formula, symmetry, method, flatness of the Wulff construction, area-averaged γ of the equilibrium crystal shape (ECS) [J/m^2], E_form (5 nm NP) [eV per atom]
Mg2AsN3, Cmc21, r²SCAN, 1, 1.715, -0.487